Computed values

formula, symmetry, theory, total magnetic moment [μB per formula unit]
tetragonal EuF4Sr, P4/mmm, r²SCAN, 7.00